First-principles data

orthorhombic Bi2 Ni1 O6 [Pnnm] was studied in r2SCAN+U, where its separation of the two highest valence bands in the VBM spin channel equals 0.00 eV. Within r2SCAN, FePd12Ag3 [P4/mmm] is found to have a Drude plasma frequency of 5.19 eV, a vF,rms of 3.99 ×10⁵ m/s, a λ × ρ0 of 9.72 ×10⁻¹⁶ Ω m², a lowest Drude plasma frequency of 4.98 eV, a maximum plasma energy ħω_p of 5.29 eV and an electrical resistivity times electron mean free path (ρ·λ) for transport along the best axis of 9.24 ×10⁻¹⁶ Ω m². trigonal Ca1 I2 [P-3m1] (at a temperature of 300 K) was studied in r2SCAN+rVV10, where its median free path ℓ of the phonons that carry heat equals 18 nm, its median vg (heat carriers) equals 1.4 km s⁻¹ and its median relaxation time of heat-carrying phonons equals 12 ps. Fm-3m BaS(100)/P4_2/mnm GeO2(100) was studied in r2SCAN+rVV10, where its work per unit area to separate the interface into two free surfaces equals 0.554 J/m2, its shortest interatomic distance across the interface equals 2.78 Å and its potential step due to the interface dipole equals -1.30 eV. Within r2SCAN+rVV10, tetragonal Bi1 In4 Te3 [I4/mmm] is found to have an optical absorption per unit volume of a small spherical particle in water between 400 and 700 nm of 13 μm²/μm³ and an optical absorption per unit volume of a small spherical particle in water between 700 and 1350 nm of 8.2 μm²/μm³. Within rSCAN, orthorhombic Br3 Cl1 Ge1 Tl2 [Immm] is found to have an electron effective mass m* of 0.16 m0. Within r2SCAN+rVV10, tetragonal Cu1 In2 P1 Se2 [I-4m2] is found to have a lattice thermal conductivity along the most conductive direction at 300 K (BTE, r2SCAN) of 10.35 W/mK. trigonal Cd3 S1 Te2 [P3m1] was studied in HSE06 + SOC, where its a-axis Seebeck coefficient αa (undoped, T = 600 K) equals -133 μV K⁻¹, its a-axis Seebeck coefficient αa (undoped, T = 900 K) equals -111 μV K⁻¹, its intrinsic Seebeck coefficient along the c axis at 600 K equals -685 μV K⁻¹ and its intrinsic Seebeck coefficient along the c axis at 900 K equals -498 μV K⁻¹. Within r2SCAN, SrPt2O6 [P-31m] (at 300 K) is found to have a frequency below which phonons contribute 50% of κL in 100 nm grains of 70 cm⁻¹ and a frequency below which phonons contribute 90% of κL in 100 nm grains of 198 cm⁻¹. Within r2SCAN+U, Cs16Li16Co7O28(CO4) [P1] is found to have a bulk modulus B of 42 GPa. Within r2SCAN, hexagonal close-packed Pt is found to have a Fermi-level DOS projected onto Pt 5d orbitals (per eV per Pt atom) of 1.49. In the lab, LiNbO3 (R3c) shows a refractive index of 2.29 (at 633 nm, zero field). trigonal LiNbO3 was studied in G0W0+BSE, where its binding energy E_bind of the lowest momentum-direct exciton equals 0.629 eV, its spectral position of the lowest-energy bright exciton equals 4.649 eV and its index of refraction at 589 nm (excitons included) equals 2.368. A neutral Al-on-Pt antisite (8-fold site) in Y2TiPt3Al4 [P-4m2] (30-atom cell) was studied in r2SCAN, where its density of states within about 0.4 eV of the Fermi energy equals 0.620 states/eV per atom. Within r2SCAN, orthorhombic O6 Pa2 V1 [Pnnm] is found to have an effective density of states at the valence band edge at 300 K of 6.4e+20 per cm³, a separation of the two highest valence bands in the VBM spin channel of 0.00 eV and an E_VBM − E_VBM(opposite spin) of 2.83 eV. Within r2SCAN, orthorhombic Ca2 S3 Sn1 [Immm] is found to have an electric field gradient Vzz at Ca of 0.129 ×10²¹ V/m², an EFG asymmetry parameter η at the Ca site of 0.78, a magnitude of e²qQ/h at the Ca site of 0.127 MHz, a position of the highest-frequency peak in the calcium NQR spectrum of 0.026 MHz, an electric field gradient Vzz at Sn of -5.72 ×10²¹ V/m² and an EFG asymmetry parameter η at the Sn site of 0.03. Within HSE06, C2H12N6O6S2Zn [Fdd2] is found to have a calculated smallest direct gap of 6.32 eV and a calculated band gap in the presence of spin-orbit coupling of 6.32 eV. SrMg14MnO16 [Pmmm] was studied in r2SCAN+U, where its mean atomic volume equals 10 A^3/atom. A S-on-Se antisite defect in bulk Janus 2H-MoSeS (at the defect's most favorable μ limit) was studied in r2SCAN+rVV10 with HSE06 band edges, where its formation energy in the 0 charge state with the Fermi level at the valence band maximum equals -0.02 eV. monoclinic F7 Pb1 Sb1 [P2_1] was studied in r2SCAN, where its modulus of rigidity equals 9 GPa and its Young modulus equals 23 GPa. Within r2SCAN, hexagonal O2 Si1 [P6_122] is found to have a net magnetic moment μ of 0.0 μ_B/atom. Within r2SCAN with HSE06 band edges, a Ga self-interstitial in berlinite-type GaPO4 (at the defect's most favorable μ limit) (remark: further charges may be stable) is found to have a defect formation energy E^f for a mid-gap Fermi level of 2.46 eV. Within r2SCAN + SOC, hole carriers in monoclinic Ca1 Sc2 Te4 [P2/m] (remark: The undoped crystal's own electrons and holes change the coefficient by 10 μV/K or more up to 10¹⁸ per cm³ at 300 K, up to 10¹⁹ at 600 K and up to 10²⁰ at 900 K, and the second set's often at heavier doping and lower temperature too. Those values hang on the gap, and on giving electrons and holes the same relaxation time. r2SCAN usually makes a gap too narrow. HSE06 gives these bands a gap of 0.54 eV) is found to have a Seebeck coefficient S at T = 600 K and doping concentration 1e+18 cm⁻³ of 59 μV K⁻¹, a Seebeck coefficient S at T = 600 K and doping concentration 1e+19 cm⁻³ of 191 μV K⁻¹ and a Seebeck coefficient S at T = 600 K and doping concentration 1e+20 cm⁻³ of 117 μV K⁻¹. Within Ziman's formula (on r2SCAN's electron-phonon coupling, with PBEsol's spin-orbit correction), orthorhombic Pa1 Zr1 [Pmmn] is found to have a d ln ρe-ph/dT at T = 300 K (r2SCAN, SOC-corrected where applicable) of 0.348 % per K. Within r2SCAN, a (001)-oriented orthorhombic Ga2 S5 Sr2 surface [Pbca] (terminated by Sr over S) is found to have an E_surf of 0.6 J/m2. monoclinic Bi1 Ga2 Sr1 [P2_1/m] was studied in r2SCAN+rVV10, where its nearest-neighbour spacing d(Ga–Ga) equals 2.61 Å, its dNN(Ga–Bi) equals 2.80 Å and its dNN(Sr–Ga) equals 3.39 Å. Within r2SCAN, VCoPt2 [P4/mmm] is found to have a dNN(Co–Pt) of 2.69 Å and a dNN(V–Pt) of 2.69 Å. The dilute limit of Si doping in rhombohedral Nb6 Zn7 [R-3m] was studied in r2SCAN (remark: it replaces Zn), where its dissolution enthalpy under solute-saturated conditions equals 0.57 eV and its volume change equals -1.6 Å³ per solute atom. rhombohedral B1 Br1 N2 Sr2 [R-3m] (at a temperature of 600 K) was studied in r2SCAN, where its 100 × F_cubic/F_harmonic at classical thermal displacements equals 25. perovskite TlCrO3 was studied in r2SCAN+U, where its bulk modulus B equals 196 GPa. defect chalcopyrite MnGa2Se4 was studied in r2SCAN, where its net magnetic moment μ equals 0.0 μ_B/atom. A vacant Y site in monoclinic O4 Y2 [C2/m] (reservoirs: phases into which the host would decompose) was studied in r2SCAN with HSE06 band edges (remark: further charges may be stable), where its defect formation energy E^f for a mid-gap Fermi level equals 0.48 eV. orthorhombic Fe1 O6 Sc3 [Pcca] was studied in r2SCAN+U, where its mean atomic volume equals 12 A^3/atom.